Task: estimate the r2SCAN+SOC result for the magnesium beryllium arsenide MgBe₂As₂ (space group P3̄m1) (remark: The undoped crystal's own electrons and holes change the coefficient by 10 μV/K or more up to 10¹⁸ per cm³ at 900 K, and the second set's often at heavier doping and lower temperature too. Those values hang on the gap, and on giving electrons and holes the same relaxation time. r2SCAN usually makes a gap too narrow. HSE06 gives these bands a gap of 0.84 eV).
Answer: undoped Seebeck coefficient at 600 K -220 μV K⁻¹ and undoped Seebeck coefficient at 900 K -174 μV K⁻¹

Task: estimate the HSE06+SOC result for intermetallic YNbPd₂Sn₂ (space group Pmn2₁).
Answer: undoped Seebeck coefficient at 300 K -162 μV K⁻¹, undoped Seebeck coefficient at 600 K -151 μV K⁻¹ and undoped Seebeck coefficient at 900 K -124 μV K⁻¹